* rhombohedral ordered InZr1.5Ti0.5S4 (space group R-3m): r2SCAN volume per atom 24.8 Å³/atom